Calculations on the Ba3WO6 (311) surface (space group Fm-3m) with r2SCAN yield a surface ionization potential (IP) of 4.2 eV.

With r2SCAN, we obtain for Zn4GaAl4 (space group I4/mmm) a density of states at the Fermi energy of 0.36 per eV per atom.

Calculations on YTiS3 (space group Pnma) with r2SCAN yield a d ln M/d ln V of 0.28 and a B of 84.8 GPa.

Calculations on the 121Sb Mössbauer spectrum of Cu2Sb2S5 (space group C2/m) with r²SCAN+rVV10 yield an isomer shift (IS) at the Sb site relative to InSb of -4.28 mm/s, an eQV_zz(Sb) of 8.89 mm/s, an electric field gradient Vzz at Sb of -20.3 ×10²¹ V/m² and an EFG asymmetry parameter η at the Sb site of 0.03.

Calculations on C14H24Cu2O18 (space group P-1) with r²SCAN+rVV10 yield an electron effective mass mn* (density of states) of 9.2 m_0, an electron effective density of states (Nc) at 300 K of 7e+20 cm⁻³, an energy of the next same-spin conduction band above the lowest conduction band of 0.00 eV, a separation between Ec↑ and Ec↓ of 0.92 eV, an effective mass of holes of 36 m_0 and a mh* (DOS) of 10 m_0.

With r²SCAN+rVV10, we obtain for TaOBr2Cl (space group C2/m) (T = 600 K) a lattice component of thermal conductivity (κl) of 1.5 W/(m·K), a lattice thermal conductivity without isotope scattering of 1.5 W/(m·K), a lattice contribution to the thermal conductivity with 100 nm grains of 1.4 W/(m·K), a thermal diffusivity of the lattice of 0.90 mm²/s, an isochoric volumetric heat capacity of 1.62 MJ/(m³ K) and a heat-capacity-weighted mean anharmonic linewidth relative to frequency (%) of 7.2.

With HSE06 + SOC, we obtain for InP a carrier concentration n = p in the undoped material at 900 K of 3.1e+15 cm⁻³.

With r²SCAN+rVV10, we obtain for Y2IrSe5 (space group R-3m) a D_calc of 6.24 g/cm^3, an energy relative to the most stable decomposition products of 190 meV atom⁻¹, a cohesive energy of 5.06 eV atom⁻¹ and an electronic DOS g(EF) of 0.39 per eV per atom.

Calculations on Zr4RhPd (space group Cmmm) with r2SCAN yield a formation enthalpy of -0.5 eV atom⁻¹.

With HSE06, we obtain for a substitutional indium impurity at the germanium site (In(Ge)) (4-fold site) in ordered LaZn2Sn0.5Ge1.5 (space group C222) (1 of 9 replaced) a density of states within about 0.4 eV of the Fermi energy of 0.293 states/eV per atom.

With r2SCAN, we obtain for Cr3Fe3GeAs2 (space group P-62m) an imaginary dielectric function ε2 (interband only) at 0.5 eV of 35, an imaginary dielectric function ε2 (interband only) at 0.75 eV of 27, an imaginary dielectric function ε2 (interband only) at 1 eV of 20, an imaginary dielectric function ε2 (interband only) at 1.25 eV of 15, an imaginary dielectric function ε2 (interband only) at 1.5 eV of 16 and an imaginary dielectric function ε2 (interband only) at 2 eV of 16.

Calculations on Zr2PdCu (space group Amm2) with r2SCAN yield a density of states at the Fermi energy of 0.73 per eV per atom.

With r2SCAN, we obtain for LaMoN2 (space group P4/mmm) a C11 of 522 GPa, a C12 of 159 GPa, a C13 of 85.5 GPa, a C33 of 211 GPa, a C44 of 88.3 GPa and a C66 of 148 GPa.

Calculations on Os-189 Mossbauer data on NaBa3Os2O9 (space group P6_3/mmc) with r2SCAN yield an Os isomer shift relative to a ¹⁸⁹Ir source of -0.85 mm/s.

With r2SCAN, we obtain for YPd4Au3 (space group Pmma) a small-sphere absorption in water over the 400–700 nm range of 18 μm²/μm³ and a small-sphere absorption in water over the 700–1350 nm range of 5.7 μm²/μm³.

With r2SCAN, we obtain for Bi3(Se2O5)(SeO3)3F (space group P21) (remark: signs depend on the cell's orientation) a second-order non-linear optical coefficient d22 of -1.40 pm/V, a second-order non-linear optical coefficient d16 of -1.03 pm/V, a second-order non-linear optical coefficient d23 of -0.91 pm/V and a second-order non-linear optical coefficient d14 of 0.05 pm/V.

With r²SCAN+U, we obtain for Ni2Co(PO4)2 (space group P2_1) a shear modulus of elasticity of 57 GPa and a Young's modulus E of 145 GPa.

With PET-MAD-S 1.6 (machine-learned potential), we obtain for TiNb6Au (space group Amm2) (remark: without LO-TO splitting) a highest optical phonon frequency at Γ of 238 cm-1.

With r²SCAN + SOC, we obtain for valence-band holes in Ba2TiSnO6 (space group Fm-3m) a highest power factor normalised by the relaxation time at 300 K of 36 ×10¹⁰ W/(m K² s), a highest power factor normalised by the relaxation time at 600 K of 62 ×10¹⁰ W/(m K² s) and a highest power factor normalised by the relaxation time at 900 K of 76 ×10¹⁰ W/(m K² s).

With r²SCAN+rVV10, we obtain for TlLaZnSe3 (space group Cmcm) a valence-band separation Ev1 − Ev2 of 0.34 eV.

Calculations on Ca2V2O7 (space group P-1) with r2SCAN yield a C11 of 183 GPa, a C12 of 44.3 GPa, a C13 of 60.4 GPa, a C22 of 152 GPa, a C23 of 32.1 GPa and a C33 of 139 GPa.

Calculations on GdSc(BO3)2 (space group R-3) with r2SCAN yield an ab-plane hole mass of 1.4 m_0 and a hole effective mass along the c axis of 2.4 m_0.

Calculations on Sr2CaPd4Bi3 (space group P-4m2) with r²SCAN+rVV10 yield a palladium 4d occupation number per atom of 9.5, an EF-referenced center of mass of the occupied Pd 4d partial DOS of -2.97 eV, a bismuth 6s occupation number per atom of 1.7, an EF-referenced center of mass of the occupied Bi 6s partial DOS of -11.34 eV, a bismuth 6p occupation number per atom of 3.9 and an EF-referenced center of mass of the occupied Bi 6p partial DOS of -2.93 eV.

Calculations on MgAg2Al2 (space group C2/m) (+1.2% biaxial strain parallel to (001)) with r2SCAN yield a lowest q = 0 optical phonon frequency ν_opt (minus sign if imaginary) of 67.82 cm-1.